crystal & symmetry & system & observed & functional & remark & result \\
\hline
MgGaAlTe2Se2 & P1 & - & - & r²SCAN+rVV10 & - & principal component of the electric field gradient at the magnesium site 0.53 ×10²¹ V/m²; EFG asymmetry (Mg) 0.48; size of the Mg NMR quadrupolar coupling CQ 2.57 MHz; highest Mg NQR frequency 0.741 MHz; principal component of the electric field gradient at the gallium site -0.78 ×10²¹ V/m²; EFG asymmetry (Ga) 0.49 \\
C19H15FO2 & P-1 & - & - & r²SCAN+rVV10 shifted to the HSE06 gap & - & RI at 589 nm (vibration direction 44° from b) 1.74; principal index of refraction at λ = 589 nm with vibration direction 19° from c 1.84; refractive index at 589 nm for light polarized at 27° to a 2.05 \\
Cs2Al2O9As2 & P-1 & - & - & r2SCAN meta-GGA & - & shear modulus μ 17.8 GPa; E-modulus 44.7 GPa; Poisson's ratio 0.25; crystal density 3.83 g/cm³; incompressibility K 28.3 GPa; universal anisotropy index (5G_V/GR + KV/KR − 6) 1.9 \\
Ca3V2O8 & C2 & - & Ca3V2O8 (R3c): formation enthalpy = -3782.5 kJ/mol (298 K) & r2SCAN meta-GGA & doubtful: it includes the strain energy of another functional's geometry & formation energy per atom -3.10 eV per atom \\
W in place of Ni at the interface of NiSi0.5Ge0.5(10-1) on Si0.5Ge0.5(111) & - & 1.88×10¹⁴ per cm² & - & HSE06 hybrid DFT & a nearly equal site gives another shift; an idealized interface; the same calculation in r2SCAN failed its lab check & segregation energy from bulk NiSi0.5Ge0.5 -0.95 eV; change in n-type Schottky barrier height (doped − undoped) 0.07 eV \\
cubic double perovskite barium magnesium tungstate & - & Al on the Mg site & - & HSE06 hybrid DFT & further charges may be stable & (0/+) donor level above the valence band 4.00 eV; (0/+) donor level below the conduction band 0.32 eV \\
EuVO4 & I41/a & - & - & r2SCAN meta-GGA & - & mass-specific isochoric heat capacity at 298 K 0.422 J/(g K) \\
ZnGeP2O8 & C2/m & 300 K & - & r2SCAN meta-GGA & - & third- to second-order force ratio F3/F2 in percent at classical thermal displacements 12; 100 × κC/(κP + κC) 10 \\
SnMgTl2O6 & R3 & 119Sn nuclear gamma resonance (NGR) spectrum & - & r2SCAN meta-GGA & - & chemical isomer shift of tin relative to SnO2 or CaSnO3 0.18 mm/s; quadrupolar splitting for Sn -0.09 mm/s; principal component of the electric field gradient at the tin site 1.09 ×10²¹ V/m²; EFG asymmetry (Sn) 0.00 \\
TiCu2SrS4 & I222 & - & - & HSE06 hybrid DFT & - & calculated Eg 1.29 eV \\
In2Pd5Ti & I4/mmm & - & - & r2SCAN meta-GGA & - & size of the In NMR quadrupolar coupling CQ 133 MHz; highest In NQR frequency 22.2 MHz \\
SnZnSm & P63/mmc & - & - & r2SCAN meta-GGA & metallic, and in good metals electrons carry most of the heat & ratio of bulk modulus to shear modulus 1.41; longitudinal sound velocity 4.18 km s⁻¹; shear-wave speed cs 2.53 km s⁻¹; vm 2.79 km s⁻¹; θD 288 K; minimum lattice thermal conductivity 0.62 W/mK \\
InScS2 & P63/mmc & -3% biaxial strain parallel to (0001) & - & DFT (PBEsol) & - & lowest Γ-point phonon frequency excluding acoustic modes (imaginary reported as negative) 36.84 cm-1 \\
scheelite-type CrErO4 & - & - & - & r²SCAN+U & - & K0 166 GPa \\
Fm-3m Ag(111) on P63mc CdSe(0001)A & - & - & - & r²SCAN+rVV10 & - & minimum distance across the interface d_min 2.86 Å; interface dipole (ID) 0.05 eV \\
Ru3SrBa4O12 & P63mc & - & - & HSE06 hybrid DFT & - & calculated minimum direct band gap 1.83 eV \\